Calculated properties

germanium diselenide (GeSe2) (No. 166) was studied in HISS, where its calculated band gap equals 0.00 eV. In the lab, GeSe2 (amorphous) shows an optical gap of 2.1 eV (298 K).

Within r2SCAN, K2Li2ThS4 (No. 12) is found to have a hole mass (at 6° from a) of 1.6 m_e, a hole mass (along b) of 3.5 m_e and a hole mass (at 6° from the normal to the ab plane) of 7.4 m_e.